Crystal & Symmetry & Method & Remark & Net moment per formula unit [μB] \\
\hline
Rh$_2$ZrGa & Fm$\bar{3}$m, No. 225 & DFT (r2SCAN) & - & 0.00 \\
Dy$_3$NiSn$_3$ & Imm2, No. 44 & DFT (r2SCAN) & 4f moments left out & 0.00 \\
CaY$_2$O$_4$ & Fd$\bar{3}$m, No. 227 & DFT (r2SCAN) & - & 0.00 \\
YCrO$_4$ (yttrium chromate(V)) & I4$_1$/amd, No. 141 & PBE0 & in its own antiferromagnetic order & 0.00 \\